First-principles data

According to r2SCAN meta-GGA, the (010) facet of monoclinic Pt5Mn in C2/m (terminated by MnPt over 2 Pt and, on the other side, terminated by 2 Pt over 2 Pt) has a mean E_surf of 2.00 J/m² and a mean tensile surface stress averaged over in-plane directions of 1.1 N/m. According to r2SCAN meta-GGA, the (0001) facet of rhombohedral Ni3Co in R-3m (terminated by Ni over Co and, on the other side, terminated by Ni over Ni and Co) has a mean E_surf of 2.06 J/m² and a mean tensile surface stress averaged over in-plane directions of 2.2 N/m. According to r2SCAN meta-GGA, the (010) surface of Zr2Ga3 in Fdd2 (ending in Ga over Zr and, on the other side, ending in Zr over Ga) has a mean E_surf of 1.91 J/m² and a mean tensile surface stress averaged over in-plane directions of 1.7 N/m. According to r2SCAN meta-GGA, the (010) facet of orthorhombic GaMg4Sr in Cmcm (terminated by 2 Mg over Mg and, on the other side, terminated by Mg over Sr) has a mean E_surf of 0.73 J/m² and a mean tensile surface stress averaged over in-plane directions of -0.1 N/m.